Computed values

| crystal | symmetry | method | result |
|---|---|---|---|
| TiNiPd | C2/m | r2SCAN | mean net atomic charge of Ti from Bader analysis 1.46 e; mean net atomic charge of Ni from Bader analysis -0.63 e; mean net atomic charge of Pd from Bader analysis -0.83 e |
| Ba2Ag3Au4In | P-4m2 | r2SCAN | mean net atomic charge of Ba from Bader analysis 1.38 e; mean net atomic charge of Ag from Bader analysis -0.08 e; mean net atomic charge of Au from Bader analysis -0.73 e; mean net atomic charge of In from Bader analysis 0.40 e |
| Cs2SnSe3 | C2/m | r2SCAN+rVV10 | mean net atomic charge of Cs from Bader analysis 0.81 e; mean net atomic charge of Sn from Bader analysis 1.25 e; mean net atomic charge of Se from Bader analysis -0.95 e |
| C16H12BrMnN2O3S | P-1 | r2SCAN+rVV10 | mean net atomic charge of Br from Bader analysis -0.59 e |
| YZnAlGe2 | P3m1 | r2SCAN | mean net atomic charge of Y from Bader analysis 1.72 e; mean net atomic charge of Zn from Bader analysis 0.23 e; mean net atomic charge of Al from Bader analysis 1.79 e; mean net atomic charge of Ge from Bader analysis -1.87 e |
| Fe3Ge2 | P-6m2 | r2SCAN | mean net atomic charge of Fe from Bader analysis 0.18 e; mean net atomic charge of Ge from Bader analysis -0.27 e |
| MnPd6Cu3 | P2_1/m | r2SCAN | mean net atomic charge of Mn from Bader analysis 0.90 e; mean net atomic charge of Pd from Bader analysis -0.28 e; mean net atomic charge of Cu from Bader analysis 0.26 e |
| Mg2Ir5B2P | P4/mbm | r2SCAN | mean net atomic charge of Mg from Bader analysis 1.66 e; mean net atomic charge of Ir from Bader analysis -0.69 e; mean net atomic charge of B from Bader analysis 0.09 e; mean net atomic charge of P from Bader analysis -0.04 e |
| Co2VSi | Fm-3m | r2SCAN | mean net atomic charge of Co from Bader analysis -0.48 e; mean net atomic charge of V from Bader analysis 1.08 e; mean net atomic charge of Si from Bader analysis -0.12 e |
| NpH3 | Cmc21 | r2SCAN | mean net atomic charge of Np from Bader analysis 1.80 e; mean net atomic charge of H from Bader analysis -0.60 e |
| FrLiMnSe2 | I-4m2 | r2SCAN+rVV10 | mean net atomic charge of Fr from Bader analysis 0.79 e; mean net atomic charge of Li from Bader analysis 0.87 e; mean net atomic charge of Mn from Bader analysis 1.03 e; mean net atomic charge of Se from Bader analysis -1.35 e |
| Ca4Ni3Zn | Pmm2 | r2SCAN | mean net atomic charge of Ca from Bader analysis 1.29 e; mean net atomic charge of Ni from Bader analysis -1.35 e; mean net atomic charge of Zn from Bader analysis -1.08 e |